Computed values

We ran DFT (LDA) on Rb3O4F(100) surface [I4/mmm] (8.1 Å thick) (remark: doubtful: it includes the strain energy of another functional's geometry) and found that its surface energy is 0.38 J/m².